Calculations on cubic ordered Ag<sub>3</sub>Cd<sub>0.5</sub>Zn<sub>0.5</sub> (Fm-3m, No. 225) with PBEsol yield a net spin moment of 0.00 μ_B/atom.

With r2SCAN, we obtain for orthorhombic Mn<sub>2</sub>CuPbAgTe<sub>4</sub> (Cmc2<sub>1</sub>, No. 36) a net spin moment of 0.00 μ_B/atom.